With r2SCAN meta-GGA, we obtain for Fe8Ga (I4/mmm) a unit cell volume of 215.5 Å³ and a number of formula units Z of 2. With r2SCAN meta-GGA, we obtain for GaZrSc₂ (P4/mmm, no. 123) a cell volume V of 85.34 Å³ and a number of atoms in the cell of 4. Calculations on Sb₂AlAs₃ (I-4m2, no. 119) with PET-OMAD-S (machine-learned potential) yield a unit cell volume of 335.5 Å³, a number of formula units Z of 2 and a volume per atom of 27.96 Å³. With r2SCAN meta-GGA, we obtain for Zr6Cu3P8 (P-6m2) a cell volume V (17 atoms) of 300.6 Å³ and a volume per atom of 17.68 Å³. With GGA-PBEsol, we obtain for CsKAuSb (P21/m) a volume of the unit cell of 290.1 Å³, a number of atoms in the cell of 8 and a volume per atom of 36.27 Å³. Calculations on CdZn₃Mn₃Sc₂ (Cm, no. 8) with HSE06 hybrid DFT (remark: doubtful: the cell isn't fully relaxed) yield a conventional cell volume of 273.7 Å³ and a number of atoms in the cell of 18. With r2SCAN meta-GGA, we obtain for ZnCa₂As₂ (I4/mmm, no. 139) a cell volume (10 atoms) of 281.5 Å³. With HSE06 hybrid DFT, we obtain for ordered Ba₀.₅Sr₀.₅TiO₃ (Pmm2, no. 25) a volume of the unit cell of 123.8 Å³, a number of atoms in the cell of 10 and a volume per atom of 12.38 Å³.